Computed values

Formula  Space group  Method  Result
GdCuMnGe2  I-4m2  PET-OMat-S (machine-learned potential)  conventional cell volume (10 atoms) 175.7 Å³; volume per atom 17.57 Å³
Nb6OsPt  Pm-3  r2SCAN meta-GGA  conventional cell volume 137.4 Å³; number of atoms in the cell 8; volume per atom 17.18 Å³
wurtzite InAs  P6_3mc  DFT (PBEsol)  conventional cell volume (Z = 2) 113.0 Å³
BaY2MgO5  Immm  r²SCAN+rVV10  conventional cell volume 245.2 Å³; number of formula units Z 2; volume per atom 13.62 Å³
Rb3Li3ZnCd2S6  F222  HSE06 hybrid DFT  conventional cell volume (Z = 4) 1427 Å³; volume per atom 23.79 Å³
CsAuZrN2  P-4m2  DFT (PBEsol)  conventional cell volume (5 atoms) 106.3 Å³
Rb2CdSe2O6  R-3m  DFT-LDA  conventional cell volume (hexagonal axes, 33 atoms) 533.5 Å³
IrCu2Al3  Fmm2  DFT (PBEsol)  conventional cell volume 327.5 Å³; number of formula units Z 4
AgGaTeSe  Pm  DFT (PBEsol)  conventional cell volume 177.5 Å³; number of atoms in the cell 8
TlAsF6  Fm-3m  r2SCAN meta-GGA  conventional cell volume 745.0 Å³; number of atoms in the cell 32
Rb2TaNbO6  Imm2  DFT (PBEsol)  conventional cell volume 265.0 Å³; number of formula units Z 2
C17H10F4N2  P-1  r²SCAN+rVV10  conventional cell volume 622.4 Å³; number of formula units Z 2